When Sr6Ag2Au (P21/c) is calculated with r2SCAN, the mean Bader basin volume (Sr) is 31.4 Å³, the mean Bader basin volume (Ag) is 60.3 Å³ and the mean Bader basin volume (Au) is 50.8 Å³.
When CoMn (P4/mmm) is calculated with r²SCAN+rVV10, the magnetic moment is 0.71 μB/atom.
When monoclinic Pt$_4$AlSi$_3$ (Pm, no. 6) is calculated with r2SCAN, the elastic constant (C11) is 295 GPa, the elastic constant (C12) is 148 GPa, the elastic constant (C13) is 116 GPa, the elastic constant (C22) is 252 GPa, the elastic constant (C23) is 158 GPa and the elastic constant (C33) is 300 GPa.
We ran r2SCAN on orthorhombic MnCoP (Pnma, no. 62) and found that its bulk modulus is 172 GPa.
We ran r²SCAN+rVV10 with HSE06 band edges on a vertical MoSSe/SnS$_2$ heterostructure of monolayers and found that its electron barrier from the lower sheet into the upper is 1.243 eV.
We ran r2SCAN on rhombohedral ordered Mg$_{0.5}$Cd$_{0.5}$Te (R3m, no. 160) and found that its rms displacement along one axis (Mg, 0 K) is 6.4 pm, its rms displacement along one axis (Mg, 300 K) is 14.9 pm, its rms displacement along one axis (Cd, 0 K) is 4.9 pm, its rms displacement along one axis (Cd, 300 K) is 16.1 pm, its rms displacement along one axis (Te, 0 K) is 4.4 pm and its rms displacement along one axis (Te, 300 K) is 14.0 pm.
When monoclinic Cs$_2$CeU$_2$Se$_6$ (C2/m, no. 12) is calculated with r²SCAN+rVV10, the volume is 36.6 Å³/atom.
When a (110) film of HfO2 (about 11 Å thick) is calculated with HSE12+SOC, the electron affinity is 1.29 eV.
When HgZn2Te3 (Cc) is calculated with r²SCAN+rVV10, the volume is 30.2 Å³/atom.
We ran r2SCAN on trigonal Li$_2$BaMg(PO$_4$)$_2$ (P-3, no. 147) and found that its rms displacement at 298 K (Li, c) is 0.154 Å, its rms displacement at 298 K (Li, perpendicular to c) is 0.096 Å, its rms displacement at 298 K (Ba, c) is 0.067 Å, its rms displacement at 298 K (Ba, perpendicular to c) is 0.081 Å, its rms displacement at 298 K (Mg, c) is 0.071 Å and its rms displacement at 298 K (Mg, perpendicular to c) is 0.078 Å.
When amorphous Si86Ca14 oxynitride with 25% N is calculated with r²SCAN+rVV10 (remark: a learned potential made the glass), the mean Born charge (Ca) is 2.32 e, the mean Born charge (N) is -2.06 e, the mean Born charge (O) is -1.75 e and the mean Born charge (Si) is 3.14 e.
When cubic ordered GaSb$_{0.125}$P$_{0.875}$ (F-43m, no. 216) is calculated with a fit to the RPA's screening (on r²SCAN's bands), the inverse range of the screening is 1.24 Å⁻¹.
We ran r2SCAN on pyrite-type GeN$_2$ and found that its highest polar longitudinal frequency is 680 cm-1.
When monoclinic Mg$_2$In$_8$Sn (C2/m, no. 12) is calculated with r2SCAN, the unscreened plasma energy of free electrons is 6.51 eV, the least unscreened plasma energy over polarisations is 6.03 eV, the lowest plasmon is 11.36 eV, the plasmonic quality −ε1/ε2 at 633 nm is 1.7, the sunlight absorbed by an opaque piece is 14 % and the daylight through a 10 nm film is 16 %.
When Na2InSn2Cl7 (Imm2) is calculated with r²SCAN+rVV10, the hole mass (along a) is 0.28 m_e and the hole mass (along c) is 0.37 m_e.
When monoclinic Zn$_3$(AsO$_4$)$_2$ (P2$_1$/c, no. 14) is calculated with r2SCAN, the highest mode slope is 6.0 cm-1/GPa, the highest mode Gruneisen parameter is 0.44, the least Gruneisen parameter of modes from 50 cm-1 is -1.5 and the bulk modulus is 66 GPa.